{"compound": "Cr1 O24 P6 Ti3 V2", "space_group": "No. 146", "method": "HSE", "highest Cr on-site moment magnitude within atom-centered spheres [μB]": 2.42, "highest V on-site moment magnitude within atom-centered spheres [μB]": 2.32, "highest Ti on-site moment magnitude within atom-centered spheres [μB]": 0.68}
{"compound": "Mg1 Ni1 Zn1", "space_group": "No. 74", "method": "GGA-PBEsol", "polycrystalline longitudinal sound velocity [km s⁻¹]": 5.561, "speed of sound (shear waves, polycrystal) [km s⁻¹]": 3.071, "Debye temperature from elastic constants [K]": 422.4}
{"compound": "As1 Be1 Ge1 P1", "space_group": "No. 24", "method": "GGA-PBEsol", "minimum optical phonon frequency ω_min at the Γ point (imaginary modes negative) [cm⁻¹]": 111.7, "direction-averaged lattice contribution to the thermal conductivity at 300 K [W/(m K)]": 38.97, "κ_l,avg (300 K, no isotope scattering) [W/(m K)]": 42.77}
{"compound": "Ag2 Al2 S1 Se3", "space_group": "No. 5", "method": "r²SCAN", "band gap E_g neglecting spin-orbit coupling (r2SCAN) [eV]": 1.96}